Computed values

WC predicts that wurtzite mercury telluride has a unit cell volume of 139.8 Å³, a number of formula units Z of 2 and a volume per atom of 34.94 Å³.